DFT results

| compound | space group | theory | ω_p [eV] | √⟨v_F²⟩ [×10⁵ m/s] | ρλ [×10⁻¹⁶ Ω m²] | minimum plasma frequency [eV] | ħω_p (max) [eV] | product of resistivity and electron mean free path along the most favourable axis [×10⁻¹⁶ Ω m²] |
|---|---|---|---|---|---|---|---|---|
| Rh2MnIn | P4/mmm, tetragonal | DFT (r2SCAN) | 4.53 | 6.80 | 16.7 | 3.98 | 4.78 | 15.0 |